With r²SCAN+rVV10, we obtain for ScSiBr (P-3m1) a unit cell volume of 132.3 Å³, a number of formula units Z of 2 and a volume per atom of 22.05 Å³.

With SevenNet-0+D3(BJ) (machine-learned potential), we obtain for MoSSe (P-6m2, No. 187) a unit cell volume (Z = 2) of 111.6 Å³.

Calculations on Cs6K4Pd3Pt2C10 (C2/m, No. 12) with r2SCAN yield a unit cell volume (Z = 2) of 1358 Å³.

Calculations on CsCe(CN2)2 (C2/c, No. 15) with r2SCAN yield a unit cell volume (Z = 4) of 633.6 Å³.

Calculations on ZrTaSi4 (F222, No. 22) with PBEsol yield a unit cell volume (Z = 4) of 364.3 Å³.

With r²SCAN+rVV10, we obtain for GaBNP (Amm2) a unit cell volume of 376.6 Å³ and a number of atoms in the cell of 24.

Calculations on bismuth tantalate (I41/a, No. 88) with r²SCAN+D3(BJ)-ATM yield a unit cell volume of 318.3 Å³ and a number of atoms in the cell of 24.

With Stillinger-Weber (force field), we obtain for ordered Cd0.5Hg0.5Te (Pnma, No. 62) a unit cell volume (16 atoms) of 678.8 Å³.

Calculations on Co2Al5 (P63/mmc, No. 194) with HSE06 yield a unit cell volume of 374.6 Å³ and a number of atoms in the cell of 28.

Calculations on tetragonal CsAuCl3 perovskite with optB88-vdW yield a unit cell volume (20 atoms) of 598.0 Å³.

Calculations on antimony (Pm-3m, No. 221) with PET-OMat-S (machine-learned potential) yield a unit cell volume (1 atom) of 29.61 Å³.

Calculations on Ba2BiSbO5 (P21, No. 4) with HSE06 yield a unit cell volume (Z = 2) of 332.4 Å³.

Calculations on Cu2CdSnO4 (C2/m, No. 12) with MACE-MPA-0 (machine-learned potential) yield a unit cell volume of 236.0 Å³ and a number of atoms in the cell of 16.

With r2SCAN, we obtain for Y6BiO12 (R-3, No. 148) a unit cell volume (hexagonal axes) of 794.6 Å³ and a number of atoms in the cell of 57.

Calculations on titanium(IV) carbonate (Pa-3, No. 205) with r²SCAN+rVV10 yield a unit cell volume of 418.7 Å³ and a number of formula units Z of 4.

With r2SCAN, we obtain for ZnIr2Ge (Fm-3m, No. 225) a unit cell volume (Z = 4) of 220.8 Å³.

Calculations on Sc3BBi (Pm-3m) with PBEsol yield a unit cell volume of 99.27 Å³ and a number of atoms in the cell of 5.

With HSE06, we obtain for CrSi (P213) a unit cell volume of 93.24 Å³, a number of formula units Z of 4 and a volume per atom of 11.65 Å³.

With PET-OMat-S (machine-learned potential), we obtain for Ni4Zn3Ge (Fmmm, No. 69) a unit cell volume of 388.3 Å³ and a number of formula units Z of 4.

With r2SCAN, we obtain for Gd3LuGe4O14 (R-3m, No. 166) a unit cell volume (hexagonal axes) of 740.5 Å³ and a number of formula units Z of 3.

With PBEsol, we obtain for ordered In0.8Ga0.2As0.8P0.2 (Imm2, No. 44) a unit cell volume of 528.4 Å³, a number of atoms in the cell of 20 and a volume per atom of 26.42 Å³.

With r2SCAN, we obtain for Th4RhPd (I422, No. 97) a unit cell volume (12 atoms) of 313.8 Å³ and a volume per atom of 26.15 Å³.

With PBEsol, we obtain for Cs2LiFeCl6 (Fm-3m, No. 225) (remark: not the ground state) a unit cell volume of 998.5 Å³, a number of atoms in the cell of 40 and a volume per atom of 24.96 Å³.

Calculations on Sr4N2FI (R-3m, No. 166) with HSE06 yield a unit cell volume (hexagonal axes, Z = 3) of 549.0 Å³ and a volume per atom of 22.87 Å³.

With PET-MAD-S 1.6 (machine-learned potential), we obtain for ordered Ta0.5Nb0.5C (P4/mmm, No. 123) a unit cell volume of 44.80 Å³ and a number of atoms in the cell of 4.

With r2SCAN, we obtain for TiO(OH)2 (P21/c) a unit cell volume (48 atoms) of 472.8 Å³ and a volume per atom of 9.850 Å³.

Calculations on half-Heusler HfCoSb with PBE+D3 yield a unit cell volume (Z = 4) of 216.8 Å³ and a volume per atom of 18.07 Å³.

With PBE, we obtain for half-Heusler LaPtBi (F-43m) a unit cell volume (Z = 4) of 342.7 Å³.

With rVV10, we obtain for BiSbSe2Te (P21/m, No. 11) a unit cell volume (10 atoms) of 311.3 Å³ and a volume per atom of 31.13 Å³.

Calculations on vanadium sesquioxide (Immm, No. 71) with PBEsol yield a unit cell volume of 95.92 Å³, a number of formula units Z of 2 and a volume per atom of 9.592 Å³.

With PET-OMAD-S (machine-learned potential), we obtain for SrPdCdGa2 (P4/nmm, No. 129) a unit cell volume (10 atoms) of 212.3 Å³.

With SevenNet-0 (machine-learned potential), we obtain for SrCaAg2F8 (I422, No. 97) a unit cell volume of 365.1 Å³ and a number of formula units Z of 2.